Calculated properties

Y2CrGaC (space group P4/mmm) | r²SCAN | mean interband ε2 from 800 to 2500 nm 20
orthorhombic LaTiAs2 (space group Pbcm), non-spin-polarized | r2SCAN+rVV10 | energy of formation -1.34 eV per atom
antiperovskite La3CSn | MS1 | energy of formation -0.54 eV per atom
AlPS2TeSe (space group P1), 1 + 1 superlattice | r²SCAN | mean distance from Te to its 2 nearest neighbours 2.536 Å
CuInTe2 (space group I-42d), holes | HSE06+SOC | highest power factor over relaxation time (300 K) 5.1 ×10¹⁰ W/(m K² s) | highest power factor over relaxation time (600 K) 15 ×10¹⁰ W/(m K² s) | highest power factor over relaxation time (900 K) 30 ×10¹⁰ W/(m K² s)
tetragonal HfSiSe (space group P4/nmm) | PBEsol+SOC | resistivity at 300 K 24.0 μΩ cm
monoclinic Rb6Br2Cl3F (space group C2/m) | r2SCAN+rVV10 | volume 34.6 Å³ per atom
Sc3Si2 (space group P4/mbm) | r²SCAN | reflectance (450 nm) 47 % | reflectance (550 nm) 50 % | reflectance (633 nm) 46 % | reflectance (650 nm) 46 %
I-42d CdSnP2(100) on P63mc InN(11-20) | r2SCAN+rVV10 | work of separation 1.35 J/m² | shortest distance across 1.74 Å | interface dipole 0.17 eV
rhombohedral K4BeAsP (space group R3m) | GGA-PBEsol (remark: without LO-TO splitting) | top optical phonon 824 cm⁻¹
trigonal TaSn2 (space group P3112), neutral tin vacancy defect (Vac_Sn), simulation box of 27 atoms | GGA-PBEsol | density of states within about 0.4 eV of the Fermi level 0.430 states/eV per atom
tetragonal AgGaSe2 (space group P-4m2) | r2SCAN+rVV10 | mean electron mass 0.09 electron masses
orthorhombic Nb2W4Si5 (space group Ibam) | r²SCAN | plasma frequency 2.91 eV | rms Fermi velocity 2.90 ×10⁵ m/s | resistivity times mean free path 18.0 ×10⁻¹⁶ Ω m² | lowest plasma frequency 1.94 eV | highest plasma frequency 3.72 eV | resistivity times mean free path along best axis 11.9 ×10⁻¹⁶ Ω m²
rhombohedral Ba4N2FCl (space group R-3m) | PBEsol0 | lowest optical phonon at the zone centre (negative if imaginary) 27.95 cm⁻¹
trigonal Y2Pt4PbGa (space group P312) | SevenNet-l3i5 (machine-learned potential) | bulk modulus 110 GPa
trigonal VS2 (space group P-3m1) | r2SCAN+rVV10 | layer net moment 1 μB per formula unit | layer thickness between outermost nuclei 2.85 Å | layer strain when freed -0.3 % | layer spacing in the crystal 5.75 Å | shortest contact between layers 3.46 Å
tetragonal Ba3CaMg2 (space group P4/mmm) | HSE (remark: doubtful: it includes the strain energy of another functional's geometry) | energy of formation -0.04 eV per atom
tetragonal PdPtZn (space group I4mm) | r²SCAN | states at the Fermi level per eV per atom of its element (Pd 4d) 0.28 | states at the Fermi level per eV per atom of its element (Pt 5d) 0.40 | states at the Fermi level per eV per atom of its element (Zn 3d) 0.009
orthorhombic Mg5ZnO6 (space group Amm2) | r²SCAN | energy of formation -2.75 eV per atom
ZnVS3 (space group C2221), (010) surface | r2SCAN+rVV10 | surface ionization energy 5.96 eV
orthorhombic BaHo2CuO5 (space group Pnma) | HSE (remark: 4f moments left out) | sizes of the largest moments within atomic spheres (Cu) 0.71 μB
trigonal Cs3NaHg2Cl8 (space group P-3m1) | r2SCAN+rVV10 | distance to the next valence band 0.00 eV
tetragonal MoRh2Al(110) surface (space group P4/mmm), d_slab = 6.0 Å | HSE | density of states within about 0.2 eV of the Fermi level 0.624 states/eV per atom
ZrSe2 (space group R-3m) | r2SCAN+rVV10 | gap slope with pressure -118 meV/GPa | theoretical gap slope with log volume 3.17 eV | theoretical least direct gap slope with log volume 0.76 eV | hydrostatic bulk modulus 26.8 GPa